First-principles data

Compound; Symmetry; Theory; Result
Sc2ZrAgO; P4/mmm; DFT-r2SCAN; "states at the Fermi level per eV per atom of its element (Sc 3d) 0.53; states at the Fermi level per eV per atom of its element (Zr 4d) 0.72; states at the Fermi level per eV per atom of its element (Ag 4d) 0.095; states at the Fermi level per eV per atom of its element (O 2p) 0.023"
Ca2MgSn5; Pbam; DFT-r2SCAN; "states at the Fermi level per eV per atom of its element (Ca 3d) 0.29; states at the Fermi level per eV per atom of its element (Sn 5s) 0.073; states at the Fermi level per eV per atom of its element (Sn 5p) 0.42"
Sr3Pt2; R-3, #148; DFT-r2SCAN; "states at the Fermi level per eV per atom of its element (Sr 4d) 0.37; states at the Fermi level per eV per atom of its element (Pt 5d) 0.099"
YZrSe3; C2; r²SCAN+rVV10; "states at the Fermi level per eV per atom of its element (Y 4d) 0.49; states at the Fermi level per eV per atom of its element (Zr 4d) 1.43; states at the Fermi level per eV per atom of its element (Se 4p) 0.11"
Sc3Ga; Immm, #71; DFT-r2SCAN; "states at the Fermi level per eV per atom of its element (Sc 3d) 0.93; states at the Fermi level per eV per atom of its element (Ga 4s) 0.005; states at the Fermi level per eV per atom of its element (Ga 4p) 0.29"
HfTiTa2B4; Pmm2, #25; DFT-r2SCAN; "states at the Fermi level per eV per atom of its element (Hf 5d) 0.70; states at the Fermi level per eV per atom of its element (Ti 3d) 1.01; states at the Fermi level per eV per atom of its element (Ta 5d) 0.57; states at the Fermi level per eV per atom of its element (B 2p) 0.076"
AsTe; P-3m1; r²SCAN+rVV10; "states at the Fermi level per eV per atom of its element (As 4s) 0.005; states at the Fermi level per eV per atom of its element (As 4p) 0.046; states at the Fermi level per eV per atom of its element (Te 5s) 0.004; states at the Fermi level per eV per atom of its element (Te 5p) 0.029"
Mg2ZnGa2; Amm2, #38; DFT-r2SCAN; "states at the Fermi level per eV per atom of its element (Zn 3d) 0.009; states at the Fermi level per eV per atom of its element (Ga 4s) 0.077; states at the Fermi level per eV per atom of its element (Ga 4p) 0.40"
TbCuAl; P-62m, #189; DFT-r2SCAN; "states at the Fermi level per eV per atom of its element (Tb 5d) 0.93; states at the Fermi level per eV per atom of its element (Cu 3d) 0.097; states at the Fermi level per eV per atom of its element (Al 3p) 0.54"
Ba2Ag3InSn4; P-4m2, #115; DFT-r2SCAN; "states at the Fermi level per eV per atom of its element (Ba 5d) 0.42; states at the Fermi level per eV per atom of its element (Ag 4d) 0.088; states at the Fermi level per eV per atom of its element (In 5s) 0.076; states at the Fermi level per eV per atom of its element (In 5p) 0.16; states at the Fermi level per eV per atom of its element (Sn 5s) 0.046; states at the Fermi level per eV per atom of its element (Sn 5p) 0.61"
CaRh2Ga2B; P4/mmm; DFT-r2SCAN; "states at the Fermi level per eV per atom of its element (Ca 3d) 0.29; states at the Fermi level per eV per atom of its element (Rh 4d) 0.77; states at the Fermi level per eV per atom of its element (Ga 4s) 0.020; states at the Fermi level per eV per atom of its element (Ga 4p) 0.36; states at the Fermi level per eV per atom of its element (B 2p) 0.16"
ThScZn2Ga2; P-3m1, #164; DFT-r2SCAN; "states at the Fermi level per eV per atom of its element (Th 6d) 0.87; states at the Fermi level per eV per atom of its element (Th 5f) 0.24; states at the Fermi level per eV per atom of its element (Sc 3d) 0.92; states at the Fermi level per eV per atom of its element (Zn 3d) 0.015; states at the Fermi level per eV per atom of its element (Ga 4s) 0.006; states at the Fermi level per eV per atom of its element (Ga 4p) 0.19"
Ba5P2; C2/c; r²SCAN+rVV10; "states at the Fermi level per eV per atom of its element (Ba 5d) 0.58; states at the Fermi level per eV per atom of its element (P 3p) 0.078"
Y4Ir3Pd; P4/mmm, #123; DFT-r2SCAN; "states at the Fermi level per eV per atom of its element (Y 4d) 0.31; states at the Fermi level per eV per atom of its element (Ir 5d) 0.46; states at the Fermi level per eV per atom of its element (Pd 4d) 0.15"
Ca3Pt4Cd8; Fm-3m; DFT-r2SCAN; "states at the Fermi level per eV per atom of its element (Ca 3d) 0.51; states at the Fermi level per eV per atom of its element (Pt 5d) 0.22; states at the Fermi level per eV per atom of its element (Cd 4d) 0.009"
Ca2RhPt2; Immm; DFT-r2SCAN; "states at the Fermi level per eV per atom of its element (Ca 3d) 0.10; states at the Fermi level per eV per atom of its element (Rh 4d) 0.54; states at the Fermi level per eV per atom of its element (Pt 5d) 0.24"
AgAu6Ge; P4/mmm, #123; DFT-r2SCAN; "states at the Fermi level per eV per atom of its element (Ag 4d) 0.041; states at the Fermi level per eV per atom of its element (Au 5d) 0.099; states at the Fermi level per eV per atom of its element (Ge 4s) 0.089; states at the Fermi level per eV per atom of its element (Ge 4p) 0.54"
Sc3As2; P4/m, #83; DFT-r2SCAN; "states at the Fermi level per eV per atom of its element (Sc 3d) 0.99; states at the Fermi level per eV per atom of its element (As 4s) 0.005; states at the Fermi level per eV per atom of its element (As 4p) 0.054"
Mg2Rh5GeSi2; P4/mbm, #127; DFT-r2SCAN; "states at the Fermi level per eV per atom of its element (Rh 4d) 0.29; states at the Fermi level per eV per atom of its element (Ge 4s) 0.040; states at the Fermi level per eV per atom of its element (Ge 4p) 0.29; states at the Fermi level per eV per atom of its element (Si 3p) 0.13"
ScZrZn2Ga2; P-3m1, #164; DFT-r2SCAN; "states at the Fermi level per eV per atom of its element (Sc 3d) 0.86; states at the Fermi level per eV per atom of its element (Zr 4d) 0.88; states at the Fermi level per eV per atom of its element (Zn 3d) 0.014; states at the Fermi level per eV per atom of its element (Ga 4s) 0.008; states at the Fermi level per eV per atom of its element (Ga 4p) 0.17"
La2Pd3Ag6; P-62m, #189; DFT-r2SCAN; "states at the Fermi level per eV per atom of its element (La 5d) 0.57; states at the Fermi level per eV per atom of its element (La 4f) 0.089; states at the Fermi level per eV per atom of its element (Pd 4d) 0.15; states at the Fermi level per eV per atom of its element (Ag 4d) 0.039"
HfZrN2; P6_3/mmc, #194; DFT-r2SCAN; "states at the Fermi level per eV per atom of its element (Hf 5d) 0.070; states at the Fermi level per eV per atom of its element (Zr 4d) 0.12; states at the Fermi level per eV per atom of its element (N 2p) 0.022"
Ti5In2Ga; I4/mmm, #139; DFT-r2SCAN; "states at the Fermi level per eV per atom of its element (Ti 3d) 0.99; states at the Fermi level per eV per atom of its element (In 5s) 0.032; states at the Fermi level per eV per atom of its element (In 5p) 0.26; states at the Fermi level per eV per atom of its element (Ga 4s) 0.004; states at the Fermi level per eV per atom of its element (Ga 4p) 0.16"
MnFe2Pt; I4/mmm; DFT-r2SCAN; "states at the Fermi level per eV per atom of its element (Mn 3d) 0.40; states at the Fermi level per eV per atom of its element (Fe 3d) 0.71; states at the Fermi level per eV per atom of its element (Pt 5d) 0.26"
Sr2PuHfN4; P2/m, #10; DFT-r2SCAN; "states at the Fermi level per eV per atom of its element (Sr 4d) 0.009; states at the Fermi level per eV per atom of its element (Pu 6d) 0.006; states at the Fermi level per eV per atom of its element (Pu 5f) 0.025; states at the Fermi level per eV per atom of its element (Hf 5d) 0.006; states at the Fermi level per eV per atom of its element (N 2p) 0.005"
Mg2PtIn; P4/mmm, #123; DFT-r2SCAN; "states at the Fermi level per eV per atom of its element (Pt 5d) 0.14; states at the Fermi level per eV per atom of its element (In 5s) 0.080; states at the Fermi level per eV per atom of its element (In 5p) 0.43"
Y2Ru5Zn5; Pmmm; DFT-r2SCAN; "states at the Fermi level per eV per atom of its element (Y 4d) 0.50; states at the Fermi level per eV per atom of its element (Ru 4d) 1.02; states at the Fermi level per eV per atom of its element (Zn 3d) 0.024"
CaHfNbIr2; I-4m2, #119; DFT-r2SCAN; "states at the Fermi level per eV per atom of its element (Ca 3d) 0.27; states at the Fermi level per eV per atom of its element (Hf 5d) 0.55; states at the Fermi level per eV per atom of its element (Nb 4d) 0.94; states at the Fermi level per eV per atom of its element (Ir 5d) 0.21"
HfVFe4; F-43m; DFT-r2SCAN; "states at the Fermi level per eV per atom of its element (Hf 5d) 0.69; states at the Fermi level per eV per atom of its element (V 3d) 1.22; states at the Fermi level per eV per atom of its element (Fe 3d) 0.60"
Sc4Ni13C4; Cmmm; DFT-r2SCAN; "states at the Fermi level per eV per atom of its element (Sc 3d) 0.32; states at the Fermi level per eV per atom of its element (Ni 3d) 0.50; states at the Fermi level per eV per atom of its element (C 2p) 0.21"
TaW3; Cm, #8; DFT-r2SCAN; "states at the Fermi level per eV per atom of its element (Ta 5d) 0.26; states at the Fermi level per eV per atom of its element (W 5d) 0.25"
Zr2Co12Si7; P-6; DFT-r2SCAN; "states at the Fermi level per eV per atom of its element (Zr 4d) 0.76; states at the Fermi level per eV per atom of its element (Co 3d) 0.69; states at the Fermi level per eV per atom of its element (Si 3p) 0.20"